Calculated properties

Compound  Symmetry  Method  Remark  Result
Au₂BrI  P4₂cm, #101  HSE06+D3(BJ)  doubtful: it relaxed to a cell whose proportions differ from the given one's by over 8%  cell volume V 231.8 Å³; number of atoms in the cell 8
cadmium indium sulfide (CdIn₂S₄)  P4̄2m, #111  r2SCAN  -  cell volume V 182.4 Å³; number of formula units Z 1
BaAl2ZrO6  P4/mmm  rigid-ion Morse (force field)  -  cell volume V (10 atoms) 105.6 Å³
Pd₂Co₃Si₅  C2/m, #12  MACE-MPA-0 (machine-learned potential)  -  cell volume V (20 atoms) 253.6 Å³
CuAl₂Co  P4/mmm, #123  HSE06  doubtful  cell volume V 49.74 Å³; number of formula units Z 1
WThN₃  Pm3̄m, #221  r2SCAN+rVV10  -  cell volume V (5 atoms) 62.30 Å³; volume per atom 12.46 Å³
CrV₂Ti₃N₆  C2/m, #12  r2SCAN+rVV10  -  cell volume V 220.0 Å³; number of formula units Z 2; volume per atom 9.167 Å³
LiCuS  P63/mmc  PBEsol  -  cell volume V (Z = 2) 85.67 Å³; volume per atom 14.28 Å³
chalcopyrite cadmium germanium phosphide  I4̄2d, #122  optB88-vdW  -  cell volume V 368.3 Å³; number of formula units Z 4
InLu₂Sc₆S₃  C2/m, #12  r2SCAN+rVV10  -  cell volume V (24 atoms) 524.3 Å³
GaIn₂NAs₂  Imm2, #44  PBE  -  cell volume V 268.4 Å³; number of formula units Z 2; volume per atom 22.37 Å³
V5O4H(OH)  Cm  r2SCAN+U+rVV10  -  cell volume V (24 atoms) 236.2 Å³; volume per atom 9.840 Å³